According to PBEsol+DMFT, TiNiAl2 [P4/mmm] has a Sommerfeld constant of 6.672 mJ/(mol K²).